First-principles data

r²SCAN run on monoclinic AgCO2 (space group P2_1/c) finished: percentage change in lattice constant a for a volume change of 1% = 1.07, Δb/b (%) per 1% ΔV/V = -0.29, per cent change in c-axis length for a unit-cell volume change of 1 per cent = 0.37
PBEsol with spin–orbit coupling run on monoclinic Ta2Te3 (space group C2/m) finished: superconducting gap parameter Δ = 0.048 meV, London penetration length = 140 nm, SC coherence length (ξ) = 780 nm, electronic specific heat coefficient γ including electron-phonon enhancement = 6.9 mJ/(K² mol of formula units), N_↑(EF) + N_↓(EF) = 0.41 per eV per atom, plasma frequency = 1.7 eV
r2SCAN+U run on SrCo6O11 (space group P63/mmc), at 600 K finished: κL along a in a single 100 nm grain = 5.3 W/m·K, lattice thermal conductivity κL of an individual 100 nm crystallite along the b axis = 5.3 W/m·K, lattice contribution to the thermal conductivity along c within one grain of size 100 nm = 3.6 W/m·K
r²SCAN run on rhombohedral Hf2C (space group R-3m) finished: mass density = 12.50 g/cm3, E_coh = 7.52 eV atom⁻¹, DOS at EF = 0.651 per eV per atom